First-principles data

Formula; Symmetry; Method; Bulk modulus −V(∂P/∂V) [GPa]
TaVSb4; Cm; r²SCAN; 89.8
CaY15O24; C2; r²SCAN; 143